Computed values

At the HSE06 level, AgInSeS [Pm] shows an enthalpy of mixing ΔH_mix from the Pmn21 end members AgInS2 and AgInSe2 of 4.272 meV atom⁻¹.